Computed values

corundum (Al2O3), substitutional gallium on the aluminum site by HSE (remark: some electrons of Ga_Al(-2) may be the host's own) -> net magnetic moment of the defect with charge -2 0 μB
C in Fd-3m, Be on C's site next to S on C's site by HSE -> net magnetic moment of the defect with charge 0 0 μB, net magnetic moment of the defect with charge -1 1 μB
zincblende SiGe in #216, pair made of substitutional tin on the germanium site and substitutional phosphorus on the germanium site, modeled as an ordered alloy by HSE (remark: P_Ge–Sn_Ge(+1) can rearrange into a lower defect) -> net magnetic moment of the defect with charge +1 0 μB
Si2N2O in #36, pair made of hydrogen at an interstitial site and substitutional phosphorus on the silicon site by HSE (remark: some electrons of P_Si–H_i(-4) may be the host's own; P_Si–H_i(-4) may not be converged; the host may rearrange around P_Si–H_i(-4)) -> net magnetic moment of the defect with charge -4 0 μB
4H-SiC, pair made of hydrogen at an interstitial site and substitutional phosphorus on the silicon site by HSE -> net magnetic moment of the defect with charge +2 0 μB, net magnetic moment of the defect with charge 0 0 μB
HfZrO4 in #7, hafnium vacancy, modeled as an ordered alloy by HSE (remark: v_Hf can rearrange into a lower defect) -> net magnetic moment of the defect with charge -2 0 μB, net magnetic moment of the defect with charge -4 0 μB
α-Ge, pair made of fluorine at an interstitial site and a substitutional gallium impurity by HSE -> net magnetic moment of the defect with charge 0 0 μB, net magnetic moment of the defect with charge -2 0 μB
alpha-quartz SiO2, pair made of fluorine at an interstitial site and substitutional hafnium on the silicon site by HSE (remark: Hf_Si–F_i(+1) can rearrange into a lower defect; Hf_Si–F_i can rearrange into a lower defect; the host may rearrange around Hf_Si–F_i(+1)) -> net magnetic moment of the defect with charge +1 0 μB
Si-I, vacancy by HSE -> net magnetic moment of the defect with charge +2 0 μB, net magnetic moment of the defect with charge +1 1 μB
molybdenite (MoS2) in #194, pair made of substitutional tantalum on the molybdenum site and substitutional phosphorus on the sulfur site by HSE -> net magnetic moment of the defect with charge 0 0 μB, net magnetic moment of the defect with charge -1 1 μB, net magnetic moment of the defect with charge -2 0 μB
monoclinic HfO2 in P21/c, Y on Hf's site next to interstitial F by HSE (remark: Y_Hf–F_i can rearrange into a lower defect) -> net magnetic moment of the defect with charge -2 0 μB
InGaZnO4 in #10, pair made of hydrogen at an interstitial site and an indium vacancy, modeled as an ordered alloy by HSE (remark: the host may rearrange around v_In–H_i(+1)) -> net magnetic moment of the defect with charge +1 1 μB
wurtzite AlN in P63mc, Sc on Al's site next to Y on Al's site by HSE -> net magnetic moment of the defect with charge +1 1 μB, net magnetic moment of the defect with charge 0 0 μB, net magnetic moment of the defect with charge -1 1 μB
HfSiO4 in I41/amd, Si on Hf's site next to a vacancy of Hf by HSE (remark: the host may rearrange around Si_Hf–v_Hf(+2); another spin is within 0.1 eV) -> net magnetic moment of the defect with charge +2 4 μB
zincblende BN, pair made of substitutional sulfur on the nitrogen site and substitutional magnesium on the boron site by HSE -> net magnetic moment of the defect with charge +1 1 μB, net magnetic moment of the defect with charge 0 0 μB
β-Ga2O3, pair made of a gallium vacancy and substitutional aluminum on the gallium site by HSE (remark: the host may rearrange around Al_Ga–v_Ga(-2); Al_Ga–v_Ga can rearrange into a lower defect) -> net magnetic moment of the defect with charge -2 1 μB